Computed values

Q: What does r²SCAN give for PZT 75/25 [P1]?
A: The cell volume per atom is 14.1 Å^3/atom.

Task: estimate the r²SCAN result for TiPtAl [P63/mmc].
Answer: cell volume per atom 15.3 Å^3/atom

Task: estimate the r²SCAN result for NaPb2LaSe4 [Imma].
Answer: cell volume per atom 29.1 Å^3/atom

Q: What does r²SCAN give for SrIr2Ge2 [Fmmm]?
A: The cell volume per atom is 19.0 Å^3/atom.